## NiSrF4 in P21/c, no. 14
r²SCAN+U results
valence-band separation E_v1 − E_v2 within the VBM spin channel: 0.00 eV